Simulation summary

We ran r²SCAN on CuSe₅Y₆ (C2/m) and found that its unscreened plasma energy of the conduction electrons is 2.40 eV, its minimum unscreened plasma energy over polarizations is 2.31 eV, its lowest plasmon frequency is 16.24 eV, its −Re(ε)/Im(ε) at a wavelength of 633 nm is 0.15, its percentage of solar radiation absorbed by an opaque slab is 56 % and its visible transmittance T_vis at a film thickness of 10 nm is 58 %.
When GaHf₂Mn (P4/mmm) is calculated with r²SCAN, the unscreened plasma energy of the conduction electrons is 2.80 eV, the minimum unscreened plasma energy over polarizations is 2.72 eV, the lowest plasmon frequency is 15.70 eV, the percentage of solar radiation absorbed by an opaque slab is 47 %, the visible transmittance T_vis at a film thickness of 10 nm is 14 % and the width of the hyperbolic frequency range is 0.00 eV.
When GaNSr₂ (Pnma) is calculated with r²SCAN+rVV10, the unscreened plasma energy of the conduction electrons is 1.54 eV, the minimum unscreened plasma energy over polarizations is 1.39 eV, the lowest plasmon frequency is 1.73 eV, the width of the transparency window above the plasmon is 0.00 eV, the percentage of solar radiation absorbed by an opaque slab is 61 % and the visible transmittance T_vis at a film thickness of 10 nm is 61 %.
We ran r²SCAN on CaGa₄LaNi₂ (Amm2) and found that its unscreened plasma energy of the conduction electrons is 3.84 eV, its minimum unscreened plasma energy over polarizations is 3.29 eV, its lowest plasmon frequency is 13.43 eV, its −Re(ε)/Im(ε) at a wavelength of 633 nm is 0.13, its percentage of solar radiation absorbed by an opaque slab is 42 % and its visible transmittance T_vis at a film thickness of 10 nm is 30 %.
We ran r²SCAN on Ag₂Al₃Eu (P6/mmm) and found that its unscreened plasma energy of the conduction electrons is 4.05 eV, its lowest plasmon frequency is 12.31 eV, its −Re(ε)/Im(ε) at a wavelength of 633 nm is 0.21, its percentage of solar radiation absorbed by an opaque slab is 39 %, its visible transmittance T_vis at a film thickness of 10 nm is 20 % and its width of the hyperbolic frequency range is 0.00 eV.
When La₄O (Pm-3m) is calculated with r²SCAN+rVV10, the unscreened plasma energy of the conduction electrons is 4.77 eV, the lowest plasmon frequency is 7.39 eV, the −Re(ε)/Im(ε) at a wavelength of 633 nm is 1.0, the percentage of solar radiation absorbed by an opaque slab is 25 %, the visible transmittance T_vis at a film thickness of 10 nm is 25 % and the mean imaginary part of the interband dielectric function from 800 to 2500 nm is 48.
When Pt3Zn8 (C2/m) is calculated with r²SCAN, the unscreened plasma energy of the conduction electrons is 5.91 eV, the minimum unscreened plasma energy over polarizations is 4.72 eV, the lowest plasmon frequency is 15.38 eV, the −Re(ε)/Im(ε) at a wavelength of 633 nm is 0.13, the percentage of solar radiation absorbed by an opaque slab is 35 % and the visible transmittance T_vis at a film thickness of 10 nm is 26 %.
When AgAuPd₃Sr (P-6m2) is calculated with r²SCAN, the unscreened plasma energy of the conduction electrons is 3.95 eV, the minimum unscreened plasma energy over polarizations is 3.54 eV, the lowest plasmon frequency is 7.40 eV, the −Re(ε)/Im(ε) at a wavelength of 633 nm is 0.19, the percentage of solar radiation absorbed by an opaque slab is 42 % and the visible transmittance T_vis at a film thickness of 10 nm is 26 %.
We ran r²SCAN on HfTaNb4 (C2/m) and found that its unscreened plasma energy of the conduction electrons is 6.25 eV, its minimum unscreened plasma energy over polarizations is 5.10 eV, its lowest plasmon frequency is 13.11 eV, its −Re(ε)/Im(ε) at a wavelength of 633 nm is 0.44, its percentage of solar radiation absorbed by an opaque slab is 32 % and its visible transmittance T_vis at a film thickness of 10 nm is 30 %.
When LaS₆Sc₄ (Cmcm) is calculated with r²SCAN, the unscreened plasma energy of the conduction electrons is 3.07 eV, the minimum unscreened plasma energy over polarizations is 0.97 eV, the lowest plasmon frequency is 1.87 eV, the width of the transparency window above the plasmon is 0.00 eV, the −Re(ε)/Im(ε) at a wavelength of 633 nm is 0.02 and the percentage of solar radiation absorbed by an opaque slab is 58 %.
When PtSe₆Ta₂ (C2/m) is calculated with r²SCAN+rVV10, the unscreened plasma energy of the conduction electrons is 2.07 eV, the minimum unscreened plasma energy over polarizations is 0.30 eV, the lowest plasmon frequency is 20.68 eV, the percentage of solar radiation absorbed by an opaque slab is 64 %, the visible transmittance T_vis at a film thickness of 10 nm is 44 % and the width of the hyperbolic frequency range is 0.32 eV.
We ran r²SCAN on Sr2PdZn3 (Pmm2) and found that its unscreened plasma energy of the conduction electrons is 5.20 eV, its minimum unscreened plasma energy over polarizations is 4.48 eV, its lowest plasmon frequency is 6.83 eV, its −Re(ε)/Im(ε) at a wavelength of 633 nm is 1.3 and its percentage of solar radiation absorbed by an opaque slab is 30 %.
We ran r²SCAN on LuRuGe (Pnma) and found that its unscreened plasma energy of the conduction electrons is 3.24 eV, its minimum unscreened plasma energy over polarizations is 2.22 eV, its lowest plasmon frequency is 17.65 eV, its percentage of solar radiation absorbed by an opaque slab is 48 %, its visible transmittance T_vis at a film thickness of 10 nm is 27 % and its width of the hyperbolic frequency range is 0.00 eV.
When Ga₄Sn₂Sr₃ (C2/m) is calculated with r²SCAN, the unscreened plasma energy of the conduction electrons is 2.78 eV, the minimum unscreened plasma energy over polarizations is 2.42 eV, the lowest plasmon frequency is 11.86 eV, the percentage of solar radiation absorbed by an opaque slab is 55 %, the visible transmittance T_vis at a film thickness of 10 nm is 21 % and the width of the hyperbolic frequency range is 0.00 eV.
We ran r²SCAN on HoIr (Pm-3m) and found that its unscreened plasma energy of the conduction electrons is 3.83 eV, its lowest plasmon frequency is 11.75 eV, its −Re(ε)/Im(ε) at a wavelength of 633 nm is 0.86, its percentage of solar radiation absorbed by an opaque slab is 35 %, its visible transmittance T_vis at a film thickness of 10 nm is 43 % and its mean imaginary part of the interband dielectric function from 800 to 2500 nm is 57.
We ran r²SCAN on Al₃CuPd₂Zr₃ (P-62m) and found that its unscreened plasma energy of the conduction electrons is 2.69 eV, its minimum unscreened plasma energy over polarizations is 1.85 eV, its lowest plasmon frequency is 15.69 eV, its −Re(ε)/Im(ε) at a wavelength of 633 nm is 0.02, its percentage of solar radiation absorbed by an opaque slab is 41 % and its visible transmittance T_vis at a film thickness of 10 nm is 18 %.
When CuPt₃Si₅ (C2/c) is calculated with r²SCAN, the unscreened plasma energy of the conduction electrons is 4.68 eV, the minimum unscreened plasma energy over polarizations is 4.43 eV, the lowest plasmon frequency is 20.18 eV, the −Re(ε)/Im(ε) at a wavelength of 633 nm is 0.32, the percentage of solar radiation absorbed by an opaque slab is 39 % and the visible transmittance T_vis at a film thickness of 10 nm is 42 %.
When S₄Sc₂YZr (P2/m) is calculated with r²SCAN, the unscreened plasma energy of the conduction electrons is 5.80 eV, the minimum unscreened plasma energy over polarizations is 5.36 eV, the lowest plasmon frequency is 3.16 eV, the width of the transparency window above the plasmon is 0.00 eV, the −Re(ε)/Im(ε) at a wavelength of 633 nm is 2.9 and the percentage of solar radiation absorbed by an opaque slab is 22 %.
When Al₂Ga₃Hf₃ (Cmcm) is calculated with r²SCAN, the unscreened plasma energy of the conduction electrons is 2.80 eV, the minimum unscreened plasma energy over polarizations is 2.57 eV, the lowest plasmon frequency is 16.64 eV, the percentage of solar radiation absorbed by an opaque slab is 44 %, the visible transmittance T_vis at a film thickness of 10 nm is 21 % and the width of the hyperbolic frequency range is 0.00 eV.
We ran r²SCAN on Al₁₉Co₆Pr₂ (C2/m) and found that its unscreened plasma energy of the conduction electrons is 2.21 eV, its minimum unscreened plasma energy over polarizations is 1.23 eV, its lowest plasmon frequency is 16.30 eV, its percentage of solar radiation absorbed by an opaque slab is 46 %, its visible transmittance T_vis at a film thickness of 10 nm is 21 % and its width of the hyperbolic frequency range is 0.00 eV.
When CS₃Ti₃ (P2₁/m) is calculated with r²SCAN, the unscreened plasma energy of the conduction electrons is 1.97 eV, the minimum unscreened plasma energy over polarizations is 0.78 eV, the lowest plasmon frequency is 21.42 eV, the percentage of solar radiation absorbed by an opaque slab is 56 %, the visible transmittance T_vis at a film thickness of 10 nm is 38 % and the width of the hyperbolic frequency range is 0.49 eV.
We ran r²SCAN on Au₂MgSc₂ (P4/mbm) and found that its unscreened plasma energy of the conduction electrons is 3.99 eV, its minimum unscreened plasma energy over polarizations is 3.58 eV, its lowest plasmon frequency is 4.80 eV, its width of the transparency window above the plasmon is 0.00 eV, its −Re(ε)/Im(ε) at a wavelength of 633 nm is 0.33 and its percentage of solar radiation absorbed by an opaque slab is 38 %.
When Bi₂InPt₂ (P2₁/m) is calculated with r²SCAN, the unscreened plasma energy of the conduction electrons is 4.01 eV, the minimum unscreened plasma energy over polarizations is 3.14 eV, the lowest plasmon frequency is 10.50 eV, the −Re(ε)/Im(ε) at a wavelength of 633 nm is 0.30, the percentage of solar radiation absorbed by an opaque slab is 37 % and the visible transmittance T_vis at a film thickness of 10 nm is 24 %.
When Al₂Cu₉Nd (I4₁/amd) is calculated with r²SCAN, the unscreened plasma energy of the conduction electrons is 4.34 eV, the lowest plasmon frequency is 12.68 eV, the −Re(ε)/Im(ε) at a wavelength of 633 nm is 1.3, the percentage of solar radiation absorbed by an opaque slab is 25 %, the visible transmittance T_vis at a film thickness of 10 nm is 37 % and the width of the hyperbolic frequency range is 0.00 eV.
We ran r²SCAN on CaY2Au6 (P6/mmm) and found that its unscreened plasma energy of the conduction electrons is 4.86 eV, its minimum unscreened plasma energy over polarizations is 3.78 eV, its lowest plasmon frequency is 11.39 eV, its −Re(ε)/Im(ε) at a wavelength of 633 nm is 0.76, its percentage of solar radiation absorbed by an opaque slab is 36 % and its visible transmittance T_vis at a film thickness of 10 nm is 45 %.
When Ca3Ni4P4 (Immm) is calculated with r²SCAN, the unscreened plasma energy of the conduction electrons is 3.61 eV, the minimum unscreened plasma energy over polarizations is 3.26 eV, the lowest plasmon frequency is 17.28 eV, the percentage of solar radiation absorbed by an opaque slab is 50 %, the visible transmittance T_vis at a film thickness of 10 nm is 40 % and the width of the hyperbolic frequency range is 0.00 eV.
When Ru₄ScZr₅ (P4/mmm) is calculated with r²SCAN, the unscreened plasma energy of the conduction electrons is 2.93 eV, the minimum unscreened plasma energy over polarizations is 2.39 eV, the lowest plasmon frequency is 12.39 eV, the percentage of solar radiation absorbed by an opaque slab is 44 %, the visible transmittance T_vis at a film thickness of 10 nm is 20 % and the width of the hyperbolic frequency range is 0.00 eV.
When AuCo₂MnN (P4/mmm) is calculated with r²SCAN, the unscreened plasma energy of the conduction electrons is 3.78 eV, the minimum unscreened plasma energy over polarizations is 3.11 eV, the percentage of solar radiation absorbed by an opaque slab is 48 %, the visible transmittance T_vis at a film thickness of 10 nm is 23 %, the width of the hyperbolic frequency range is 0.00 eV and the mean imaginary part of the interband dielectric function from 800 to 2500 nm is 21.
We ran r²SCAN on Fe₅W (P4/mmm) and found that its unscreened plasma energy of the conduction electrons is 4.72 eV, its lowest plasmon frequency is 15.98 eV, its −Re(ε)/Im(ε) at a wavelength of 633 nm is 0.05, its percentage of solar radiation absorbed by an opaque slab is 38 %, its visible transmittance T_vis at a film thickness of 10 nm is 20 % and its width of the hyperbolic frequency range is 0.00 eV.
When Y2Ir3PdSi4 (P-4m2) is calculated with r²SCAN, the unscreened plasma energy of the conduction electrons is 4.07 eV, the minimum unscreened plasma energy over polarizations is 2.29 eV, the lowest plasmon frequency is 19.24 eV, the −Re(ε)/Im(ε) at a wavelength of 633 nm is 0.46, the percentage of solar radiation absorbed by an opaque slab is 41 % and the visible transmittance T_vis at a film thickness of 10 nm is 34 %.
When Nb₁₄PdTa (Cmmm) is calculated with r²SCAN, the unscreened plasma energy of the conduction electrons is 5.55 eV, the minimum unscreened plasma energy over polarizations is 4.91 eV, the lowest plasmon frequency is 11.15 eV, the −Re(ε)/Im(ε) at a wavelength of 633 nm is 0.44, the percentage of solar radiation absorbed by an opaque slab is 30 % and the visible transmittance T_vis at a film thickness of 10 nm is 20 %.
We ran r²SCAN on Ir₈Y₃Zr (R3m) and found that its unscreened plasma energy of the conduction electrons is 2.98 eV, its minimum unscreened plasma energy over polarizations is 2.93 eV, its lowest plasmon frequency is 15.24 eV, its −Re(ε)/Im(ε) at a wavelength of 633 nm is 0.18, its percentage of solar radiation absorbed by an opaque slab is 34 % and its visible transmittance T_vis at a film thickness of 10 nm is 11 %.